Compound	Symmetry	Theory	Temperature derivative of the valence band maximum energy at 300 K without thermal expansion [meV/K]	Zero-point shift ΔE_VBM without lattice expansion [meV]	VB edge energy shift ΔE_v at 300 K excluding lattice expansion [meV]
Zn4TeSe3	P-43m	r²SCAN	0.16	30	64